Calculated properties

HSE06+D3 predicts that AgCN (silver cyanide) (P6mm) has a volume of the conventional unit cell (3 atoms) of 60.25 Å³.

PET-OMat-S (machine-learned potential) gives CuO (cupric oxide) (R3m) a volume of the conventional unit cell (hexagonal axes) of 207.8 Å³ and a number of atoms in the cell of 18.